First-principles data

Q: What does r2SCAN give for Zn10Pd2Y (Fmmm, orthorhombic)?
A: The ε2 at 0.5 eV excluding the intraband (Drude) term is 141, the ε2 at 0.75 eV excluding the intraband (Drude) term is 84, the ε2 at 1 eV excluding the intraband (Drude) term is 44, the ε2 at 1.25 eV excluding the intraband (Drude) term is 27, the ε2 at 1.5 eV excluding the intraband (Drude) term is 19 and the ε2 at 2 eV excluding the intraband (Drude) term is 12.

Q: What does r2SCAN give for Ru5La2B4 (Fmmm, orthorhombic)?
A: The ε2 at 0.5 eV excluding the intraband (Drude) term is 79, the ε2 at 0.75 eV excluding the intraband (Drude) term is 69, the ε2 at 1 eV excluding the intraband (Drude) term is 38, the ε2 at 1.25 eV excluding the intraband (Drude) term is 22, the ε2 at 1.5 eV excluding the intraband (Drude) term is 16 and the ε2 at 2 eV excluding the intraband (Drude) term is 14.